Simulation summary

crystal & space group & theory & result \\
\hline
RhH2Cl6 & C2/c & r²SCAN+rVV10 & d$_{NN}$(H–Cl) 1.30 Å; d$_{NN}$(Rh–Cl) 2.25 Å \\
CaPdGa$_{2}$Pb & I4mm & DFT (PBEsol) & wavenumber of the lowest-lying optical phonon at the Brillouin zone centre (negative if imaginary) 56.88 cm^-1 \\